{"compound": "C14H10N2O5Zn", "space_group": "No. 13", "method": "r2SCAN+rVV10", "conduction-band mass along the layers [m₀]": 7.0, "electron DOS effective mass [m₀]": 3.2, "effective conduction band density of states (300 K) [cm^-3]": 1.4e+20, "energy separation to the next conduction band [eV]": 0.21, "effective mass of a hole (m*h) [m₀]": 45, "in-plane hole mass [m₀]": 47}
{"compound": "ZrPbCl6", "space_group": "No. 12", "method": "r2SCAN+rVV10", "conduction-band mass along the layers [m₀]": 1.5, "electron DOS effective mass [m₀]": 4.0, "effective conduction band density of states (300 K) [cm^-3]": 2e+20, "energy separation to the next conduction band [eV]": 0.03, "effective mass of a hole (m*h) [m₀]": 0.75, "in-plane hole mass [m₀]": 0.50}
{"compound": "CaMgBr4", "space_group": "P2/m", "method": "r2SCAN+rVV10", "conduction-band mass along the layers [m₀]": 0.36, "electron DOS effective mass [m₀]": 0.40, "effective conduction band density of states (300 K) [cm^-3]": 6.3e+18, "energy separation to the next conduction band [eV]": 0.44, "effective mass of a hole (m*h) [m₀]": 1.3, "in-plane hole mass [m₀]": 3.4}
{"compound": "SnZrS4", "space_group": "No. 12", "method": "r2SCAN+rVV10", "conduction-band mass along the layers [m₀]": 0.34, "electron DOS effective mass [m₀]": 1.0, "effective conduction band density of states (300 K) [cm^-3]": 2.5e+19, "energy separation to the next conduction band [eV]": 1.70, "effective mass of a hole (m*h) [m₀]": 0.87, "in-plane hole mass [m₀]": 2.8}
{"compound": "ThLi2Cl8", "space_group": "No. 12", "method": "r2SCAN+rVV10", "conduction-band mass along the layers [m₀]": 2.0, "electron DOS effective mass [m₀]": 9.0, "effective conduction band density of states (300 K) [cm^-3]": 6.7e+20, "energy separation to the next conduction band [eV]": 2.02, "effective mass of a hole (m*h) [m₀]": 3.0, "in-plane hole mass [m₀]": 2.6}